Within SevenNet-0 (machine-learned potential), YSiGeTaO8 (I-4) is found to have a cell volume of 255.0 Å³ and a number of formula units Z of 2.